Simulation summary

## AgNi2VS4 [P-42m]
r2SCAN meta-GGA results
convex hull distance ΔE_hull: 27 meV per atom
energy of cohesion: 4.22 eV per atom
DOS at the Fermi level: 0.40 per eV per atom
bare Sommerfeld coefficient: 7.52 mJ/(mol K²)
D_calc: 4.05 g/cm3

## Ca3PdPt2 [Cmmm]
r2SCAN meta-GGA results
convex hull distance ΔE_hull: 34 meV per atom
energy of cohesion: 4.47 eV per atom
DOS at the Fermi level: 0.26 per eV per atom
bare Sommerfeld coefficient: 3.66 mJ/(mol K²)
D_calc: 8.12 g/cm3
spin-orbit-corrected formation energy per atom: -0.801 eV per atom

## SnVFe2 [Fm-3m, No. 225]
r2SCAN meta-GGA results
convex hull distance ΔE_hull: 142 meV per atom
energy of cohesion: 4.27 eV per atom
DOS at the Fermi level: 0.48 per eV per atom
bare Sommerfeld coefficient: 4.52 mJ/(mol K²)
D_calc: 8.49 g/cm3
spin-orbit-corrected formation energy per atom: 0.044 eV per atom

## Bi3Rh4La2 [Cmce, No. 64]
r2SCAN meta-GGA results
convex hull distance ΔE_hull: 43 meV per atom
energy of cohesion: 4.66 eV per atom
DOS at the Fermi level: 0.62 per eV per atom
bare Sommerfeld coefficient: 13.23 mJ/(mol K²)
D_calc: 11.02 g/cm3
spin-orbit-corrected formation energy per atom: -0.560 eV per atom

## ZnPd4 [Fdd2, No. 43]
r2SCAN meta-GGA results
convex hull distance ΔE_hull: 67 meV per atom
energy of cohesion: 3.80 eV per atom
DOS at the Fermi level: 1.03 per eV per atom
bare Sommerfeld coefficient: 12.15 mJ/(mol K²)
D_calc: 11.02 g/cm3

## Sn6TeSe2S3 [C2/m, No. 12]
r2SCAN+rVV10 results
convex hull distance ΔE_hull: 65 meV per atom
energy of cohesion: 3.56 eV per atom
DOS at the Fermi level: 0.03 per eV per atom
bare Sommerfeld coefficient: 1.0 mJ/(mol K²)
D_calc: 5.66 g/cm3
spin-orbit-corrected formation energy per atom: -0.392 eV per atom

## YZn4 [I4/mmm]
r2SCAN meta-GGA results
convex hull distance ΔE_hull: 91 meV per atom
energy of cohesion: 2.28 eV per atom
DOS at the Fermi level: 0.23 per eV per atom
bare Sommerfeld coefficient: 2.70 mJ/(mol K²)
D_calc: 6.78 g/cm3

## Ca3Ge3Si [C2/m]
r2SCAN meta-GGA results
convex hull distance ΔE_hull: 86 meV per atom
energy of cohesion: 3.78 eV per atom
DOS at the Fermi level: 0.39 per eV per atom
bare Sommerfeld coefficient: 6.37 mJ/(mol K²)
D_calc: 3.78 g/cm3

## Nb3Zr2Ge4 [P2_1/c, No. 14]
r2SCAN meta-GGA results
convex hull distance ΔE_hull: 0.0 meV per atom
energy of cohesion: 5.91 eV per atom
DOS at the Fermi level: 0.35 per eV per atom
bare Sommerfeld coefficient: 7.38 mJ/(mol K²)
D_calc: 7.90 g/cm3

## Ni2FeLa6 [P2_1/c, No. 14]
r2SCAN meta-GGA results
convex hull distance ΔE_hull: 138 meV per atom
energy of cohesion: 4.18 eV per atom
DOS at the Fermi level: 1.02 per eV per atom
bare Sommerfeld coefficient: 21.69 mJ/(mol K²)
D_calc: 6.45 g/cm3

## Hf3TiRh2 [P4/mmm]
r2SCAN meta-GGA results
convex hull distance ΔE_hull: 25 meV per atom
energy of cohesion: 6.40 eV per atom
DOS at the Fermi level: 0.59 per eV per atom
bare Sommerfeld coefficient: 8.34 mJ/(mol K²)
D_calc: 12.12 g/cm3
spin-orbit-corrected formation energy per atom: -0.630 eV per atom

## AlPtSr [Pbcm, No. 57]
r2SCAN meta-GGA results
convex hull distance ΔE_hull: 16 meV per atom
energy of cohesion: 4.62 eV per atom
DOS at the Fermi level: 0.41 per eV per atom
bare Sommerfeld coefficient: 2.91 mJ/(mol K²)
D_calc: 7.48 g/cm3
spin-orbit-corrected formation energy per atom: -0.910 eV per atom

## InAgLa4 [P2_1/m, No. 11]
r2SCAN meta-GGA results
convex hull distance ΔE_hull: 35 meV per atom
energy of cohesion: 3.81 eV per atom
DOS at the Fermi level: 0.95 per eV per atom
bare Sommerfeld coefficient: 13.44 mJ/(mol K²)
D_calc: 6.70 g/cm3

## Al4AuPtSr2 [Amm2, No. 38]
r2SCAN meta-GGA results
convex hull distance ΔE_hull: 19 meV per atom
energy of cohesion: 4.12 eV per atom
DOS at the Fermi level: 0.43 per eV per atom
bare Sommerfeld coefficient: 8.08 mJ/(mol K²)
D_calc: 6.18 g/cm3
spin-orbit-corrected formation energy per atom: -0.743 eV per atom

## AgMg3Ca4 [P4/mmm, No. 123]
r2SCAN meta-GGA results
convex hull distance ΔE_hull: 42 meV per atom
energy of cohesion: 2.16 eV per atom
DOS at the Fermi level: 0.79 per eV per atom
bare Sommerfeld coefficient: 14.88 mJ/(mol K²)
D_calc: 2.39 g/cm3

## In3RhMg3 [P6_3/mmc, No. 194]
r2SCAN meta-GGA results
convex hull distance ΔE_hull: 42 meV per atom
energy of cohesion: 2.81 eV per atom
DOS at the Fermi level: 0.37 per eV per atom
bare Sommerfeld coefficient: 6.02 mJ/(mol K²)
D_calc: 5.95 g/cm3

## PdZr4C2 [Cmcm, No. 63]
r2SCAN meta-GGA results
convex hull distance ΔE_hull: 40 meV per atom
energy of cohesion: 6.80 eV per atom
DOS at the Fermi level: 0.50 per eV per atom
bare Sommerfeld coefficient: 8.26 mJ/(mol K²)
D_calc: 7.14 g/cm3

## NpCs5O5 [C2/m, No. 12]
r2SCAN+U results
convex hull distance ΔE_hull: 10 meV per atom
DOS at the Fermi level: 0.05 per eV per atom
bare Sommerfeld coefficient: 1.4 mJ/(mol K²)
D_calc: 4.74 g/cm3
density of states at the Fermi energy including spin-orbit interaction: 0.05 per eV per atom

## Ba6PSe2Br3 [C2/m, No. 12]
r2SCAN+rVV10 results
convex hull distance ΔE_hull: 0.0 meV per atom
energy of cohesion: 4.31 eV per atom
DOS at the Fermi level: 0.34 per eV per atom
bare Sommerfeld coefficient: 9.7 mJ/(mol K²)
D_calc: 4.85 g/cm3

## Mg6YCa2 [P6/mmm, No. 191]
r2SCAN meta-GGA results
convex hull distance ΔE_hull: 80 meV per atom
energy of cohesion: 2.10 eV per atom
DOS at the Fermi level: 0.78 per eV per atom
bare Sommerfeld coefficient: 16.65 mJ/(mol K²)
D_calc: 2.07 g/cm3

## GaSrF6 [R-3m, No. 166]
r2SCAN meta-GGA results
convex hull distance ΔE_hull: 108 meV per atom
energy of cohesion: 4.21 eV per atom
DOS at the Fermi level: 0.56 per eV per atom
bare Sommerfeld coefficient: 10.48 mJ/(mol K²)
D_calc: 4.46 g/cm3

## GaMg2Ba2 [C2/c, No. 15]
r2SCAN meta-GGA results
convex hull distance ΔE_hull: 46 meV per atom
energy of cohesion: 2.28 eV per atom
DOS at the Fermi level: 0.55 per eV per atom
bare Sommerfeld coefficient: 6.50 mJ/(mol K²)
D_calc: 3.80 g/cm3

## InPtPdY [P6_3mc, No. 186]
r2SCAN meta-GGA results
convex hull distance ΔE_hull: 0.0 meV per atom
energy of cohesion: 5.07 eV per atom
DOS at the Fermi level: 0.58 per eV per atom
bare Sommerfeld coefficient: 5.44 mJ/(mol K²)
D_calc: 10.39 g/cm3
spin-orbit-corrected formation energy per atom: -0.976 eV per atom

## Remeika phase Sn13Rh4Nd3
r2SCAN meta-GGA results
remark: 4f levels left out
convex hull distance ΔE_hull: 0.0 meV per atom
DOS at the Fermi level: 0.31 per eV per atom
bare Sommerfeld coefficient: 14.6 mJ/(mol K²)
D_calc: 8.56 g/cm3
spin-orbit-corrected formation energy per atom: -0.576 eV per atom